Q: What does DFT (r2SCAN) give for orthorhombic Ni3Pt3Ga2 (#47)?
A: The V_zz(Ga) is 1.30 ×10²¹ V/m², the Ga-site field-gradient asymmetry parameter is 0.14, the absolute value of eQV_zz/h at the gallium nucleus is 5.36 MHz and the highest Ga NQR frequency is 2.69 MHz.